Calculated properties

crystal  space group  case  theory  result
CaBe2Ge2-type SmNi2As2  -  -  r²SCAN  (1/ρ)(dρ/dT) at room temperature 0.35 % per K; volume resistivity at 77 K 5.7 μΩ cm; electrical resistivity ρ at room temperature of a 8 nm wire oriented along the most favourable of the three axes 52 μΩ cm; current-weighted electron mean free path at room temperature 8.6 nm; Drude lifetime τ_D at room temperature 11 fs; κ_e (Wiedemann–Franz, 300 K) 25 W m-1 K-1
Sb4O7  P-1  -  r²SCAN  elastic tensor component C24 17.4 GPa; elastic tensor component C25 10.4 GPa; elastic tensor component C26 -6.2 GPa; elastic tensor component C34 32.9 GPa; elastic tensor component C35 21.2 GPa; elastic tensor component C36 0.3 GPa
VMn  Pm-3m, No. 221  -  r²SCAN  real part of the relative permittivity at 633 nm 7.0; ε″(633 nm) 18
La4Al3Sn  Pmm2, No. 25  -  r²SCAN  total magnetic moment per atom 0.00 μB per atom
Sr3Pd8Au  R-3m  -  r²SCAN  imaginary dielectric function ε_2 (interband only) at 0.5 eV 30; imaginary dielectric function ε_2 (interband only) at 0.75 eV 36; imaginary dielectric function ε_2 (interband only) at 1 eV 38; imaginary dielectric function ε_2 (interband only) at 1.25 eV 36; imaginary dielectric function ε_2 (interband only) at 1.5 eV 25; imaginary dielectric function ε_2 (interband only) at 2 eV 19
Ti5Ga2Ge  I4/mcm  -  r²SCAN  DOS at the Fermi level 0.61 per eV per atom
Rb8Sb2S  Immm  -  r²SCAN+rVV10  number of 3p electrons per sulfur atom in filled states 5.4; barycentre of the filled part of the S 3p band referenced to the valence band edge E_v -1.91 eV
RhCd3Cu4  I4/mmm, No. 139  in the RhAu3Cu4 lattice  GGA-PBEsol  mean distance to the closest neighbouring atom 2.608 Å; average of the 12 shortest interatomic distances from the Cd site 2.709 Å